Computed values

Formula  Symmetry  Method  Result
hexagonal BaSrZr₂S₆  P6̄m2  PET-OMAD-S (machine-learned potential)  cell volume (10 atoms) 239.0 Å³
hexagonal La₂Ni₈InGa  P6̄m2  r²SCAN  unit cell volume 184.8 Å³; number of formula units Z 1
trigonal BeCdZnTe₃  P3m1  LDA  volume of the conventional unit cell 160.9 Å³; number of formula units Z 1
orthorhombic HfZr  Cmmm  PET-OMAD-S (machine-learned potential)  cell volume V (4 atoms) 86.78 Å³; volume per atom 21.70 Å³
rhombohedral WTeS  R3m  r2SCAN+D4  unit cell volume (hexagonal axes, 9 atoms) 193.4 Å³; volume per atom 21.49 Å³
trigonal Ga₂CO  P3m1  SevenNet-l3i5 (machine-learned potential)  conventional cell volume (4 atoms) 51.28 Å³
Rh2CuGa  Fm-3m  PET-OMAD-S (machine-learned potential)  cell volume V (16 atoms) 206.1 Å³
tetragonal AuIn₃Sb₂Te₂  P4̄m2  optB88-vdW  cell volume (8 atoms) 289.5 Å³
orthorhombic Ca₂BiF₇  Imm2  HSE  unit cell volume 261.0 Å³; number of formula units Z 2; volume per atom 13.05 Å³
tetragonal Mo₃Pt₂Cu₃  P4̄m2  PET-OMat-S (machine-learned potential)  volume of the unit cell (8 atoms) 114.6 Å³
hexagonal HfMn₆SiP₃  P6̄m2  GGA-PBE  unit cell volume (11 atoms) 136.3 Å³
TaSiAs  P4/nmm  GGA-PBEsol  unit cell volume (Z = 2) 95.25 Å³; volume per atom 15.87 Å³
monoclinic NbTeI₃  P2/c  r2SCAN+rVV10  unit cell volume (Z = 4) 714.4 Å³
monoclinic cadmium germanium arsenide (CdGeAs₂)  C2  GGA-PBEsol  cell volume V 200.9 Å³; number of formula units Z 2
MgV4O5  C2/m  r2SCAN+U  unit-cell volume 398.4 Å³; number of atoms in the cell 40
YCu  Pm-3m  GGA-PBEsol  unit cell volume (2 atoms) 40.16 Å³
tetragonal KCuF₂  P4/mmm  optB88-vdW  volume of the conventional unit cell (Z = 1) 61.58 Å³
monoclinic B₆O₇N₅H₁₁  P2₁  HSE06+D3  conventional cell volume (58 atoms) 491.8 Å³
L10 FePt  P4/mmm  r2SCAN+D3  unit cell volume (2 atoms) 27.44 Å³; volume per atom 13.72 Å³
trigonal Pt₂ZnGe₂  P3̄m1  GGA-PBEsol  unit cell volume 83.05 Å³; number of atoms in the cell 5
tetragonal MgZrZn  P4/nmm  HSE  volume of the unit cell (6 atoms) 119.0 Å³
trigonal HfMoN₂  P312  optB88-vdW  volume of the unit cell (12 atoms) 132.1 Å³
In2AlSb3  P3m1  r²SCAN  cell volume (6 atoms) 199.4 Å³
triclinic Hg₆S₂TeSe₃  P1  r²SCAN  unit-cell volume (Z = 1) 350.7 Å³